{"compound": "Pd3Se2S", "space_group": "P42/mbc", "method": "r2SCAN shifted to the HSE06 gap", "refractive index at long wavelengths": 4.05, "electronic permittivity": 16.4, "refractive index at 589 nm": 4.96, "birefringence at long wavelengths": 0.112, "birefringence at 589 nm": 0.047, "onset of direct absorption at 1 per μm [eV]": 1.23}